DFT results

## Ti4TaIn3 (I4/mmm)
r²SCAN results
total spin moment: 0.00 μB per formula unit

## pyrargyrite (Ag3SbS3)
r²SCAN results
total spin moment: 0.00 μB per formula unit